## 10H-ZnS, T = 600 K
r2SCAN results
phonon thermal conductivity (κph): 12 W/m·K
lattice thermal conductivity κ_pure of isotopically pure material: 12 W/m·K
phonon thermal conductivity for a grain size of 100 nm: 5.6 W/m·K
lattice contribution to the thermal diffusivity: 5.6 mm²/s
CV/V: 2.06 MJ/(m³ K)
anharmonic phonon line width in % of frequency (heat-capacity-weighted average): 4.0

## Ba2ZnSb2 in Ibam
HSEsol results
computed E_gap: 0.73 eV

## A15 Nb3Au, under biaxial strain of -1.5% in the (111) plane
PET-OMat-S (machine-learned potential) results
lowest optical phonon frequency at Γ (imaginary shown as negative): 68.29 cm^-1

## Ta6Cr5Al in Immm
r2SCAN results
bulk elastic modulus: 207 GPa

## VFe2Zn in P4/mmm
r2SCAN results
Bader partial charge averaged over V sites: 0.91 e
Bader partial charge averaged over Fe sites: -0.35 e
Bader partial charge averaged over Zn sites: -0.22 e

## Tl2BaBe2F8 in R-3m
r²SCAN+rVV10 results
ab-plane hole mass: 3.2 m_e
c-axis hole mass mh,c: 11 m_e

## FePt2Ga in I4/mmm, V_Pt^{×} defect, calculated in a cell of 32 atoms
PBEsol results
density of states within about 0.4 eV of the Fermi energy: 0.791 states/eV per atom
electron spin polarization in an energy window around EF: -64.97 %
total spin moment ms of the cell: 26.28 μ_B
maximum local spin moment: 2.987 μ_B

## Ir2Zn2B in P4/mbm
SOGGA results
density of states within about 0.4 eV of the Fermi energy: 0.331 states/eV per atom